Calculated properties

Compound & Symmetry & Functional & Result \\
\hline
monoclinic Y6P5S & C2/m & r²SCAN & elastic constant C44 78.8 GPa; elastic constant C55 78.6 GPa; elastic constant C66 65.4 GPa; elastic constant C15 -18.5 GPa; elastic constant C25 18.7 GPa; elastic constant C35 0.1 GPa \\
monoclinic DyP5 & P21/m & r²SCAN & elastic constant C11 116 GPa; elastic constant C12 38.8 GPa; elastic constant C13 35.1 GPa; elastic constant C22 179 GPa; elastic constant C23 36.7 GPa; elastic constant C33 150 GPa \\